Calculated properties

r2SCAN+U gives CsV(SO4)2 (P-3) (T = 600 K) a median mean free path of heat-carrying phonons of 2.1 nm and a median phonon group velocity (heat-carrying modes) of 2.5 km s⁻¹. HSE06+SOC predicts that electrons in cubic WO3 has a thermoelectric power (TEP) at 300 K with doping of 1e+18 per cubic centimetre of -414 uV/K, a thermoelectric power (TEP) at 300 K with doping of 1e+19 per cubic centimetre of -226 uV/K, a thermoelectric power (TEP) at 300 K with doping of 1e+20 per cubic centimetre of -107 uV/K and a thermoelectric power (TEP) at 300 K with doping of 1e+21 per cubic centimetre of -43 uV/K. GGA-PBEsol gives Lu5TiZn6 (Immm) a density of states within about 0.4 eV of the Fermi energy of 0.795 states/eV per atom, a DOS spin polarization near E_F of 0.54 %, a Hill-averaged shear modulus G_H of 40.75 GPa, an isotropic Young's modulus in the Voigt–Reuss–Hill (VRH) scheme of 104.5 GPa, a maximum atom-resolved spin moment of 0.445 μ_B and a Poisson's ratio (Voigt–Reuss–Hill average) of 0.282. r2SCAN+rVV10 gives Ti2VIn (P4/mmm) a ΔE_f of -0.20 eV/atom.